DFT results

LDA run on Ag2SbAlSe4 [I-4] finished: hole mass (harmonic mean over directions) = 0.511 m_e
optB88-vdW run on CdHgMg4S2Te3Se [Cm, monoclinic], 2/2 superlattice finished: hole mass (harmonic mean over directions) = 0.291 m_e
vdW-DF-C09 run on InGa6P5As2 [R3m, rhombohedral] finished: hole mass (harmonic mean over directions) = 0.228 m_e
PBEsol run on In2C3N6 [R32] finished: hole mass (harmonic mean over directions) = 1.600 m_e, shear modulus (Hill average) = 27.70 GPa, Young's modulus (Hill average) = 75.51 GPa, elastic constant C11 = 100.9 GPa, elastic constant C12 = 53.60 GPa, elastic constant C13 = 82.77 GPa